Simulation summary

Q: What does r2SCAN+U give for IrWO6 (R-3)?
A: The energy gain of the lowest magnetic state found (collinear or noncollinear) over the trial's own order is 0.0 meV per magnetic atom, the noncollinear stabilization energy with the crystal structure held fixed is 0.0 meV per magnetic atom, the stabilisation energy of non-collinear magnetic order with respect to the lowest-energy collinear order is 0.0 meV per magnetic atom, the energy gain of noncoplanar order over the lowest coplanar or collinear state is 0.0 meV per magnetic atom, the EFM − E_min (minimum over collinear and non-collinear orders) is 82 meV per magnetic atom and the net magnetization after relaxing the spin orientations is 0.00 T.

Task: estimate the r2SCAN result for RhZn4Zr (#216).
Answer: Zr local moment 0.43 μB and Rh local moment 0.19 μB

Q: What does r2SCAN shifted to the HSE06 gap give for K2TaF7 (potassium fluorotantalate) (#62)?
A: The refractive index along the a axis at 589 nm is 1.45, the RI at 589 nm (along b) is 1.47 and the refractive index for 589 nm light polarised parallel to the c-axis is 1.47.
In the lab, K2TaF7 (P21/c) shows a refractive index of 1.414 (single crystal, at 589 nm, least principal value).

Q: What does r2SCAN give for CP2Ru2Sr2 (#12)?
A: The perceptual lightness L* is 69, the CIE 1976 a* coordinate is 3, the b* value is -3 and the CIELAB chroma is 5.

Task: estimate the r2SCAN result for AcAg5S4 (#2).
Answer: closest Ag–S contact distance 2.37 Å and closest Ac–S contact distance 2.95 Å

Q: What does r2SCAN give for C in place of Ge or Si at the interface of SiO2 on Si0.5Ge0.5(001) (1.62×10¹⁴ per cm²) (remark: an idealized interface; this method failed its lab check)?
A: The interface segregation energy with respect to a bulk-like site in Si0.5Ge0.5 is -0.99 eV and the ΔV_dopant (electron energy, SiO2 − Si0.5Ge0.5) is -0.02 eV.

Task: estimate the r2SCAN+rVV10 result for EuSr2Te3 (#164).
Answer: calculated VBM–CBM gap 0.1 eV

Task: estimate the r2SCAN+rVV10 result for Bi2Te3 (C2/m).
Answer: number of 6s electrons per bismuth atom in filled states 1.9, occupied Bi 6s band center relative to the valence band maximum -11.01 eV, number of 6p electrons per bismuth atom in filled states 2.7, number of 5s electrons per tellurium atom in filled states 1.9, occupied Te 5s band center relative to the valence band maximum -10.82 eV and number of 5p electrons per tellurium atom in filled states 4.3

Task: estimate the r2SCAN result for a (010) slab of Al3GaLiP3S2 (#36).
Answer: surface energy 0.2 J m-2

Task: estimate the r2SCAN result for a (11-20) slab of Ag4BaCd (#187).
Answer: surface energy 0.7 J m-2

Q: What does r2SCAN give for NbIr2Cu (I4/mmm)?
A: The formation energy per atom is -0.4 eV per atom.

Task: estimate the r2SCAN result for IrCuAl2 (Cmme).
Answer: average DOS within approximately ±0.4 eV of the Fermi level 0.081 states/eV per atom

Task: estimate the PBEsol result for AlNi2 (I4/mmm).
Answer: lowest optical-branch frequency at the BZ center (negative for an imaginary mode) 206.0 cm-1

Q: What does r2SCAN+D3(BJ) give for Br10CsP2Rb3 (#25) (at 1.5 gigapascals)?
A: The V/N is 32 Å^3/atom.

Q: What does r2SCAN+rVV10 with HSE06 band edges give for the I-42d MgGeP2 (001)/I4/mmm SrO2 (001) interface?
A: The valence band discontinuity ΔEv (positive if higher in MgGeP2) is 2.10 eV and the conduction band discontinuity ΔEc (positive if higher in MgGeP2) is -0.52 eV.

Q: What does PBEsol give for a (11-20) slab of Ni4PdPt2 (#160) (6.6 Å slab)?
A: The average DOS within approximately ±0.2 eV of the Fermi level is 1.702 states/eV per atom, the degree of spin polarisation around EF is -60.08 % and the maximum site-projected spin moment is 0.902 μB.

Task: estimate the r2SCAN+rVV10 result for Ag2BaKTe4 (#107).
Answer: DOS at the Fermi level (SOC included) 0.18 per eV per atom

Q: What does r2SCAN+U+rVV10 give for Cl6Cs2MgNi (#164)?
A: The effective mass of electrons is 16.00 m0.

Task: estimate the r2SCAN+rVV10 result for P-4m2 InGaSb2 (100) [zincblende (110)] on a F-43m NbRuSb (110) substrate.
Answer: interface separation energy 2.18 J m-2, smallest cross-interface atomic separation 2.62 Å and dipole potential step across the interface -0.0963 eV

Q: What does r2SCAN+U give for F6LuV (#12)?
A: The magnitude of CQ(V) is 10.7 MHz and the highest-frequency V NQR line is 2.29 MHz.

Q: What does r2SCAN+rVV10 give for K3Bi3NpS8 (R-3m)?
A: The average Bader charge of K is 0.82 e, the average Bader charge of Bi is 1.39 e, the average Bader charge of Np is 2.02 e and the average Bader charge of S is -1.08 e.

Task: estimate the r2SCAN+rVV10 result for glassy Te0.68Sb0.25Ge0.07 (remark: a learned potential made the glass).
Answer: mass density ρm 5.794 g/cm3, Young's modulus E 20.678 GPa, average CN 2.589, mean bond length ⟨d⟩ 2.854 Å and formation energy per atom 0.027 eV per atom

Task: estimate the r2SCAN+rVV10 result for Se3TeW2 (#6).
Answer: real part of the dielectric constant at a wavelength of 633 nm 8.3 and imaginary dielectric function ε2(633 nm) 6.9

Q: What does r2SCAN give for Al2CFe2La2 (#12)?
A: The average DOS within approximately ±0.2 eV of the Fermi level is 0.613 states/eV per atom.